| crystal | symmetry | system | functional | remark | result |
|---|---|---|---|---|---|
| CSe₂ | P4₂/mnm | shear strain of +1.5% between the [110] and [001] directions | HSE06+D3 | doubtful | directional harmonic mean hole mass ⟨1/mh*⟩⁻¹ 0.940 m0 |
| NaLi2PS4 | I-42m | - | DFT-r2SCAN | - | electric field gradient Vzz at Na 0.45 ×10²¹ V/m²; η of the EFG at Na 0.00; Na quadrupolar coupling constant CQ (absolute value) 1.13 MHz; max. NQR freq. (Na) 0.567 MHz; electric field gradient Vzz at Li 0.124 ×10²¹ V/m²; η of the EFG at Li 0.00 |
| Sc₂CoNi₃ | R3̄m | - | DFT-r2SCAN | - | Drude plasma frequency 3.31 eV; root mean square (RMS) electron velocity on the Fermi surface 3.13 ×10⁵ m/s; product of resistivity and mean free path 15.4 ×10⁻¹⁶ Ω m²; smallest principal plasma frequency 3.26 eV; Drude plasma energy (maximum over directions) 3.40 eV; product of bulk resistivity and mean free path (ρ0λ) along the optimal axis 14.5 ×10⁻¹⁶ Ω m² |
| Al2MoO6 | P42/mnm | - | DFT-r2SCAN | - | electronic contribution to the dielectric constant 5.24; phonon contribution to the static permittivity 19.9; refr. index 2.29; birefringence Δn 0.140; reflectance in the transparent region below the gap 0.154; optical polarizability 12.1 Å³ per formula unit |
| VBO₄(112) slab | I4̄ | - | DFT-r2SCAN | - | surface energy 0.32 J m-2 |
| CaBiInCl₆ | P3̄1c | - | r2SCAN+rVV10 | - | electric field gradient Vzz at Cl 8.36 ×10²¹ V/m²; η of the EFG at Cl 0.58; Cl quadrupolar coupling constant CQ (absolute value) 16.5 MHz; max. NQR freq. (Cl) 8.70 MHz |
| Ag₂TlGaO₄ | P3̄m1 | - | DFT-HSE06 | - | lowest optical phonon frequency at Γ (imaginary shown as negative) 23.67 cm-1 |
| ilmenite-type ZnSnO₃ | - | Be dopant on a Zn site, sublattice concentration 1/8 | PET-OMAD-S (machine-learned potential) | - | substitutional energy -1.31 eV |